Calculations on monoclinic TaSbO$_4$ (space group C2/c) with r2SCAN with the gap of HSE06, with independent particles yield a max. principal RI (λ = 450 nm) of 2.57.

Calculations on orthorhombic AgGdBaSe$_2$S (space group Cmcm) with r2SCAN+rVV10 yield a d$_{NN}$(Ag–S) of 2.55 angstrom, a d$_{NN}$(Ag–Se) of 2.61 angstrom, a d$_{NN}$(Gd–S) of 2.82 angstrom and a d$_{NN}$(Ba–S) of 3.15 angstrom.